Simulation summary

tetragonal Mn$_6$Ga$_2$C in P4/mmm / DFT-r2SCAN / log moment slope with log volume 0.77 / hydrostatic bulk modulus 100 GPa
Ga8P7As in F-43m / DFT-PBEsol / lowest optical phonon at the zone centre (negative if imaginary) 70.18 cm⁻¹ / mean lattice thermal conductivity at 300 K 49.45 W/(m K) / mean lattice thermal conductivity at 300 K with a single isotope of each element 51.69 W/(m K)
tetragonal TiRuRhAl in P4mm / DFT-r2SCAN (remark: without LO-TO splitting) / highest zone-center phonon 405 cm⁻¹
monoclinic Cu$_2$SbF$_8$ in C2/m / DFT-r2SCAN / site moments (Cu) 0.43 μB
hexagonal La$_3$CuIn$_3$Ge$_2$ in P-62m / DFT-r2SCAN / volume 25 Å³ per atom
hexagonal Ca$_3$IrGa$_3$Ge$_2$ in P-62m / DFT-r2SCAN / field gradient Vzz (Ca) -0.78 ×10²¹ V/m² / field gradient's asymmetry (Ca) 0.03 / quadrupole coupling size (Ca) 0.767 MHz / highest NQR line (Ca) 0.164 MHz / field gradient Vzz (Ga) -7.41 ×10²¹ V/m² / field gradient's asymmetry (Ga) 0.36
tetragonal Hf$_2$GaAs$_3$ in P-4m2 / DFT-r2SCAN / permittivity at 633 nm (ε1) 7.0 / permittivity at 633 nm (ε2) 12
orthorhombic Ti$_3$PdN in Imma / DFT-r2SCAN / formation energy -1.1 eV per atom
orthorhombic MgAuAl in Pnma / DFT-r2SCAN / calculated band gap 0.0 eV
monoclinic Ti$_8$WBi$_2$ in C2/m / DFT-r2SCAN / states at Fermi level with spin-orbit coupling 0.51 per eV per atom
orthorhombic Ni$_5$Ge$_2$ in Cccm, $\mathrm{Ni_{Ge}}^{0}$ defect, 28-atom host supercell / DFT-r2SCAN / density of states within about 0.4 eV of the Fermi level 0.890 states/eV per atom
cubic Y$_2$Fe$_2$O$_7$ in Fd-3m / r2SCAN+U / calculated band gap 0.0 eV
monoclinic Tl$_2$Au$_2$P$_2$Se$_6$ in C2/m / DFT-HSE06 / calculated least direct gap 1.69 eV / calculated band gap with spin-orbit coupling 1.56 eV / calculated least direct gap with spin-orbit coupling 1.65 eV
tetragonal LaNdOs$_2$P$_2$O$_2$ in P4mm / DFT-r2SCAN / nearest neighbours (Nd–O) 2.34 Å / nearest neighbours (Os–P) 2.34 Å / nearest neighbours (La–O) 2.36 Å
monoclinic Sc$_6$GaP$_2$Se$_3$ in C2/m / DFT-r2SCAN / mean interband ε2 from 800 to 2500 nm 15
rhombohedral BaAu$_3$ in R-3m / DFT-PBEsol / lowest optical phonon at the zone centre (negative if imaginary) 41.17 cm⁻¹ / resistivity from phonons at 300 K (in the basal plane) 15.10 μΩ cm / resistivity from phonons at 300 K (along c) 143.2 μΩ cm / electron-phonon coupling constant λ 0.366 / electrons' mean free path at 300 K 9.694 nm